First-principles data

half-Heusler TaRuSb / r²SCAN / magnetic moment 0.00 μB/formula unit
Pd2B (Pnnm) / r²SCAN / magnetic moment 0.00 μB/formula unit
NaSrAs (Pnma) / HSE06+D3 / magnetic moment 0.00 μB/formula unit
TaNb2Se5 (P2_1/m) / r2SCAN+rVV10 (remark: the magnetic order is undecided) / magnetic moment 0.79 μB/formula unit